Calculated properties

When UY2Rb2Te6 (C2/m) is calculated with r2SCAN+rVV10 shifted to the HSE06 gap, the computed onset above band gap is 0.56 eV, the onset of direct absorption at 10 per μm is 2.64 eV, the direct absorption at 589 nm is 0.70 per μm and the efficiency of an ideal solar cell 0.5 μm thick by direct absorption is 12.7 %.
We ran r2SCAN+U+rVV10 on V3SI7 (Cm) and found that its magnetisation is 0.20 T.